Computed values

According to DFT-LDA, Co6Cu (R-3m) (remark: another spin order may be lower) has a total spin moment per formula unit of 9.15 μB. At the DFT-LDA level, TbTl3 (Pm-3m) (remark: not the ground state) shows a net magnetic moment of 5.77 μB per formula unit. At the PBE+U level, MoMn2BiO8 (C2/m) (remark: another spin order may be lower) shows a net magnetic moment per f.u. of 7.00 Bohr magnetons. At the r2SCAN+U level, LuV2O6 (P-1) shows a net magnetic moment of 0.00 μB/formula unit.